First-principles data

formula, symmetry, system, functional, cubic anharmonic force as a percentage of the harmonic force at classical thermal displacements, percent of heat-carrying phonon scattering due to four-phonon processes, coherences' conductivity κC as a percentage of total lattice thermal conductivity
Y2CoGeO6, P21/c, at 300 K, r2SCAN+U, 14, 6, 8
orthorhombic Cs2ThF6, Immm, at T = 300 K, DFT (r2SCAN), 23, 15, 13
trigonal Ba2CaTe3, P-3m1, at T = 600 K, r2SCAN+rVV10, 28, 18, 8
monoclinic Sr2Mg(BO3)2, C2/m, at T = 600 K, DFT (r2SCAN), 19, 15, 20
Ba2MgReN4, P21/m, at 600 K, DFT (r2SCAN), 24, 10, 10
monoclinic LaNbO4, P2/c, at T = 300 K, DFT (r2SCAN), 14, 6, 7
cubic Si7C, P-43m, at T = 600 K, DFT (r2SCAN), 20, 10, 1
pyrochlore Lu2Sn2O7, -, at T = 300 K, DFT (r2SCAN), 13, 20, 25
BaAgSb, P63/mmc, at 300 K, r2SCAN+rVV10, 22, 11, 2
cubic Ba4SiP4, P-43n, at T = 600 K, r2SCAN+rVV10, 29, 10, 23
rhombohedral Ba4SrTe5, R-3m, at T = 600 K, r2SCAN+rVV10, 30, 25, 10
cubic MgS2, Pa-3, at T = 600 K, DFT (r2SCAN), 26, 14, 8